Simulation summary

| crystal | symmetry | theory | remark | result |
|---|---|---|---|---|
| Sc4YInN6 | Pm | MACE-MPA-0 (machine-learned potential) | - | volume of the unit cell 147.3 Å³; number of atoms in the cell 12 |
| orthorhombic La3As2S | Immm, no. 71 | r2SCAN | - | volume of the unit cell (12 atoms) 340.5 Å³ |
| tetragonal Hf-Au compound HfAu2 | I4/mmm, no. 139 | r2SCAN | - | volume of the unit cell (6 atoms) 109.6 Å³ |
| CuAgBi2O4 | P1 | MACE-MPA-0 (machine-learned potential) | - | volume of the unit cell (Z = 1) 158.3 Å³ |
| quartz-type GeO2 | - | SevenNet-l3i5 (machine-learned potential) | - | volume of the unit cell 129.7 Å³; number of formula units Z 3 |
| orthorhombic Zr-Mn-Rh compound Zr2MnRh | Cmmm, no. 65 | PBEsol | - | volume of the unit cell (16 atoms) 262.0 Å³ |
| tetragonal La-Mn-Co-Sn compound LaMnCoSn2 | P4/nmm, no. 129 | r2SCAN | - | volume of the unit cell (10 atoms) 226.1 Å³; volume per atom 22.61 Å³ |
| dhcp Al | - | rSCAN | - | volume of the unit cell (4 atoms) 64.25 Å³ |
| hexagonal Fe-Ga-Sn compound Fe6GaSn | P-6m2, no. 187 | PBE | - | volume of the unit cell 104.5 Å³; number of atoms in the cell 8; volume per atom 13.07 Å³ |
| Ag2CuAu3I8 | C2 | r2SCAN | - | volume of the unit cell (Z = 2) 964.1 Å³; volume per atom 34.43 Å³ |
| tetragonal Gd-Pt-Pb compound Gd2Pt2Pb | P4/mbm, no. 127 | r2SCAN | - | volume of the unit cell (10 atoms) 229.5 Å³; volume per atom 22.95 Å³ |
| orthorhombic Hf2Si2CGe3 | Cmm2, no. 35 | PET-OMAD-S (machine-learned potential) | - | volume of the unit cell 292.7 Å³; number of atoms in the cell 16 |
| cubic Ca-Hf-Ir-Zn compound CaHfIrZn | F-43m, no. 216 | PET-OMat-S (machine-learned potential) | - | volume of the unit cell 305.4 Å³; number of formula units Z 4; volume per atom 19.09 Å³ |
| triclinic Pt4SnSi3S4 | P1, no. 1 | PBEsol | - | volume of the unit cell 201.4 Å³; number of formula units Z 1 |
| monoclinic Mg2Cd2STe3 | Cm, no. 8 | WC | - | volume of the unit cell 493.6 Å³; number of formula units Z 2; volume per atom 30.85 Å³ |
| orthorhombic CuMoO4 (copper molybdenum oxide) | Cmcm, no. 63 | r2SCAN+U | - | volume of the unit cell (24 atoms) 306.7 Å³ |
| trigonal Ge2Sb2Te5 | - | r2SCAN+D4 | - | volume of the unit cell (9 atoms) 270.4 Å³; volume per atom 30.05 Å³ |
| cubic Rb2TeBr6 | - | BLYP | - | volume of the unit cell (36 atoms) 1507 Å³ |
| trigonal Nb2SSe3 | P3m1, no. 156 | GFN1-xTB (tight binding) | - | volume of the unit cell 103.1 Å³; number of formula units Z 1 |
| orthorhombic Be2PI | Pna2_1, no. 33 | r2SCAN | - | volume of the unit cell (Z = 4) 320.0 Å³ |
| orthorhombic VGaO3 (vanadium gallium oxide) | Cmcm, no. 63 | MACE-MPA-0 (machine-learned potential) | not the ground state | volume of the unit cell 210.7 Å³; number of formula units Z 4 |
| rhombohedral PdCuSi4 (palladium copper silicide) | R-3m, no. 166 | r2SCAN+rVV10 | - | volume of the unit cell (hexagonal axes) 274.1 Å³; number of formula units Z 3; volume per atom 15.23 Å³ |
| monoclinic C6H4BCl3N2S | C2/m, no. 12 | rVV10 | - | volume of the unit cell 938.4 Å³; number of atoms in the cell 68 |
| trigonal HfZr2N3 (hafnium zirconium nitride) | P-3m1, no. 164 | PBE | - | volume of the unit cell 71.90 Å³; number of atoms in the cell 6 |
| monoclinic Cs5KAsI3 | C2/m, no. 12 | r2SCAN+rVV10 | - | volume of the unit cell 1999 Å³; number of atoms in the cell 40; volume per atom 49.97 Å³ |
| rock-salt CaSe | - | PBE | - | volume of the unit cell 211.2 Å³; number of formula units Z 4 |
| tetragonal NbAs (niobium arsenide) | I4_1md, no. 109 | AM05 | - | volume of the unit cell (8 atoms) 138.0 Å³ |
| orthorhombic CdZnGe (cadmium zinc germanide) | Cmcm, no. 63 | PBEsol | doubtful: the cell's symmetry or starting geometry may have kept it from a lower structure | volume of the unit cell 234.9 Å³; number of formula units Z 4 |
| monoclinic Mg2Cu4SiGeS6Se2 | Cm, no. 8 | PBEsol | - | volume of the unit cell (32 atoms) 619.9 Å³ |
| triclinic C6H4F4Br2Bi2 | P-1, no. 2 | r2SCAN+D3(BJ)-ATM | - | volume of the unit cell 318.7 Å³; number of formula units Z 1; volume per atom 17.70 Å³ |
| rhombohedral YZnPO | R-3m, no. 166 | r2SCAN | - | volume of the unit cell (hexagonal axes, Z = 6) 394.0 Å³; volume per atom 16.42 Å³ |
| Sn3Te4 | R-3m | optB86b-vdW | - | volume of the unit cell (hexagonal axes, Z = 3) 671.8 Å³; volume per atom 31.99 Å³ |